Computed values

Within r2SCAN+rVV10, Co1 Pd1 Se4 [P2/m] is found to have an area-normalized exfoliation energy of 38.5 meV Å⁻², a per-atom exfoliation energy of 147 meV/atom, an exfoliation energy of the unrelaxed monolayer of 49.7 meV Å⁻², a monolayer DOS at EF of 0.39 per eV per atom and a monolayer WF of 5.72 eV.
The carbon–oxygen complex (C_{Si}–Oᵢ) in α-quartz SiO₂ [P3₂21] was studied in HSE06 (remark: C_Si–O_i(-2) is lower with its parts further apart), where its binding energy Eb (C_{Si}× + Oᵢ′′ -> (C_{Si}–Oᵢ)′′, isolated defects minus complex) equals 0.24 eV.
Within r2SCAN, Ag2Cr3SbS8 [R-3m] (remark: without LO-TO splitting) is found to have an ω_max(Γ) of 378 cm-1.
BaRh3Zn2 [P6/mmm] (-2.4% biaxial strain in the (0001) plane) was studied in PET-OMat-S (machine-learned potential), where its volume per atom equals 18.1 A^3/atom.
Within r2SCAN+U, the (111) surface of FeNbO4 [P21212] is found to have a surface formation energy of 1.05 J/m².
Sb4 Se3 Te3 [Cm] was studied in r2SCAN+rVV10, where its occupied Te 5p band center relative to the valence band maximum equals -2.89 eV, its electron occupation of the 4p subshell per selenium atom equals 4.5 and its occupied Se 4p band center relative to the valence band maximum equals -3.21 eV.
Within r2SCAN, SrLaNi2Sb2 [P-3m1] is found to have a volume per atom of 24.6 A^3/atom.
A selenium antisite on the cadmium site in Cd1 Se5 Zn4 [I4̄m2] was studied in HSE06 (remark: further charges may be stable), where its trap level Et − Ev (2+/1+) equals 0.08 eV, its trap depth Ec − Et (2+/1+) equals 2.03 eV, its trap level Et − Ev (1+/0) equals 0.41 eV, its trap depth Ec − Et (1+/0) equals 1.71 eV, its trap level Et − Ev (0/2−) equals 1.78 eV and its trap depth Ec − Et (0/2−) equals 0.33 eV.